First-principles data

Within r2SCAN, Ti₃ZnN (titanium zinc nitride) [Pm3̄m] is found to have a volume of the unit cell (5 atoms) of 68.20 Å³ and a volume per atom of 13.64 Å³.
Within PBEsol, Pa3Sn4 [I-43d] is found to have a volume of the unit cell of 741.2 Å³, a number of formula units Z of 4 and a volume per atom of 26.47 Å³.
Within PBEsol, Be2Hg2Se3Te [R3m] is found to have a volume of the unit cell (hexagonal axes) of 569.7 Å³ and a number of atoms in the cell of 24.
Within r2SCAN, K₃TlP₂O₇ [C222₁] is found to have a volume of the unit cell of 878.8 Å³ and a number of formula units Z of 4.
ZrTi₃O₈ (zirconium titanium oxide) [Cmmm] was studied in r2SCAN, where its volume of the unit cell equals 264.0 Å³ and its number of formula units Z equals 2.
NbOTe [Pmn2₁] was studied in PBEsol, where its volume of the unit cell (6 atoms) equals 105.7 Å³ and its volume per atom equals 17.62 Å³.
CaZn₂Sb₂ (calcium zinc antimonide) [P3̄m1] was studied in PBE, where its volume of the unit cell (Z = 1) equals 130.8 Å³.
Sr₄V₄O₁₁ (strontium vanadium oxide) [C2/c] was studied in HSE06, where its volume of the unit cell equals 934.8 Å³, its number of atoms in the cell equals 76 and its volume per atom equals 12.30 Å³.
Within PBEsol, MgHgCdS3 [P3m1] is found to have a volume of the unit cell (Z = 2) of 291.1 Å³.
CdHgSn₂S₂ (cadmium mercury tin sulfide) [Pm] was studied in WC, where its volume of the unit cell equals 148.2 Å³, its number of atoms in the cell equals 6 and its volume per atom equals 24.70 Å³.
Within r2SCAN, SmAc₃Be₄O₁₀ (samarium actinium beryllium oxide) [P1] is found to have a volume of the unit cell of 214.0 Å³ and a number of atoms in the cell of 18.
C15b Laves phase MgCu₄Sn was studied in r2SCAN, where its volume of the unit cell equals 341.5 Å³, its number of atoms in the cell equals 24 and its volume per atom equals 14.23 Å³.
Within PET-OMat-S (machine-learned potential), lead hafnate (PbHfO₃) [R3̄] is found to have a volume of the unit cell (hexagonal axes, Z = 6) of 538.6 Å³.
Within SevenNet-0 (machine-learned potential), PdCd₂ intermetallic [I4/mcm] is found to have a volume of the unit cell (12 atoms) of 243.4 Å³.
Within PBEsol, Zr₂TiOs₃ intermetallic [P3̄m1] is found to have a volume of the unit cell of 97.48 Å³ and a number of formula units Z of 1.
Sn₄S₅TeSe₂ [Cm] was studied in LDA, where its volume of the unit cell equals 588.3 Å³ and its number of formula units Z equals 2.
cubic double perovskite Ba₂LuBiO₆ was studied in BEEF-vdW, where its volume of the unit cell (40 atoms) equals 647.1 Å³ and its volume per atom equals 16.18 Å³.
Rh₁₀GeAs₄ [R3̄m] was studied in r2SCAN, where its volume of the unit cell (hexagonal axes) equals 692.1 Å³, its number of formula units Z equals 3 and its volume per atom equals 15.38 Å³.
orthorhombic Cu2GeSe3 [Imm2] was studied in LDA, where its volume of the unit cell (Z = 2) equals 249.0 Å³.
WMo5 [C2/m] was studied in HSE06, where its volume of the unit cell (Z = 2) equals 185.8 Å³ and its volume per atom equals 15.48 Å³.
Fe2Co2Pd [I4/mmm] was studied in PET-OMat-S (machine-learned potential), where its volume of the unit cell equals 122.1 Å³ and its number of formula units Z equals 2.
Within r2SCAN, Np₂PON [P3m1] is found to have a volume of the unit cell of 84.40 Å³, a number of atoms in the cell of 5 and a volume per atom of 16.88 Å³.
Within LDA, strontium superoxide (SrO₄) [P2/m] is found to have a volume of the unit cell (5 atoms) of 68.18 Å³.
Ag₂HfS₂Te [C2/m] was studied in PBEsol, where its volume of the unit cell (Z = 4) equals 585.0 Å³.